DFT results

Calculations on triclinic Y3CoAg (P-1) with r²SCAN yield a Fermi-level density of states of 0.80 per eV per atom.
With r²SCAN, we obtain for cubic Zn4Be3Si3O12S (P-43n) a nearest-neighbour Be–O distance of 1.63 Å, a nearest-neighbour Si–O distance of 1.63 Å, a nearest-neighbour Zn–O distance of 1.97 Å and a nearest-neighbour Zn–S distance of 2.33 Å.
Calculations on Tl2MnHf2Se6 (C2/m) with r2SCAN+rVV10 yield an E_f of -1.1 eV/atom.
Calculations on orthorhombic CuSe2O5 (Pbcn) with r2SCAN shifted to the HSE06 gap yield a direct absorption onset at α = 1 μm⁻¹ of 3.04 eV, a calculated offset of the absorption onset above the band gap of 0.00 eV, a direct absorption onset at α = 10 μm⁻¹ of 3.71 eV, a 589 nm absorption coefficient due to k-conserving transitions of 0.00 per μm and a theoretical maximum power conversion efficiency of a 0.5 μm thick solar cell from direct absorption of 3.8 %.
Calculations on rhombohedral KHf2(AsO4)3 (R-3c) with HSE06 yield a calculated lowest direct bandgap of 6.28 eV, a calculated E_gap with SO coupling of 6.28 eV and a calculated Eg^dir (with SOC) of 6.28 eV.
With r²SCAN, we obtain for monoclinic ScGa3N4 (Cm) a constant-volume specific heat (Cv, 298 K) of 0.462 kJ/(kg K).
Calculations on non-crystalline Si0.8Zr0.2O2 with r2SCAN+rVV10 (remark: a learned potential made the glass; the cells have voids) yield a density of 2.70 g/cm3.
With r²SCAN, we obtain for tetragonal YAg4Al2 (I4/mmm) a density of 7.46 g/cm3, an energy above the convex hull of competing phases of 38 meV/atom, an energy of cohesion of 3.51 eV/atom and a total DOS at the Fermi energy of 0.38 per eV per atom.
Calculations on Fe3Ni2 (I4/mmm) with r2SCAN, at 300 K with vibrations yield a mean atomic volume at T = 300 K (r²SCAN, lattice vibrations included) of 11.49 Å³/atom.
Calculations on cubic TaMnFeIr (F-43m) with r²SCAN yield a magnitude of the Ta spin magnetic moment with spin-orbit coupling of 0.24 Bohr magnetons, a magnitude of the Mn spin magnetic moment with spin-orbit coupling of 3.63 Bohr magnetons, a magnitude of the Fe spin magnetic moment with spin-orbit coupling of 1.65 Bohr magnetons, a magnitude of the Ir spin magnetic moment with spin-orbit coupling of 0.26 Bohr magnetons and a total spin moment (SOC included) of 5.03 μB per formula unit.
Calculations on Ni2Cu3In5 (P3m1) with PBEsol yield a lattice parameter a of 3.107 Å, a cell length c of 20.79 Å, a density of 8.427 g/cm3 and an average nearest-neighbor distance ⟨dNN⟩ of 2.625 Å.
With r²SCAN, we obtain for tetragonal ZnSnP2 (P-4m2) (remark: signs depend on the cell's orientation) an electro-optic tensor element r51 of 2.57 pm/V and an electro-optic tensor element r13 of 2.37 pm/V.